First-principles data

PET-OMat-S (machine-learned potential) predicts that intermetallic Hf₃FeIr₂ (P4/mmm) has a cell volume of 102.2 Å³ and a number of atoms in the cell of 6.